DFT results

formula & space group & functional & electronic specific-heat coefficient γ [mJ/(mol K²)] \\
\hline
Y2Ni2Ga & Immm & PBEsol+DMFT & 8.325 \\